[PET-OMat-S (machine-learned potential)] hexagonal LaNiAs (space group P6_3/mmc): unit cell volume = 123.8 Å³, number of formula units Z = 2